Task: estimate the LDA result for Ba3Ca3Sr2Ta4O18 [P-6] (remark: doubtful: it includes the strain energy of another functional's geometry).
Answer: energy of mixing from Ba3SrTa2O9 and Ca3SrTa2O9 in the P63/m structure 32.14 meV/atom